Calculated properties

Y<sub>13</sub>Mg<sub>2</sub> in P-1 by r2SCAN -> formation energy 0.0 eV per atom
Ca<sub>3</sub>Cu<sub>2</sub>Sn<sub>3</sub> in C2/m by r2SCAN -> plasma frequency 3.81 eV, rms Fermi velocity 6.61 ×10⁵ m/s, resistivity times mean free path 23.9 ×10⁻¹⁶ Ω m², lowest plasma frequency 2.75 eV, highest plasma frequency 4.87 eV, resistivity times mean free path along best axis 15.9 ×10⁻¹⁶ Ω m²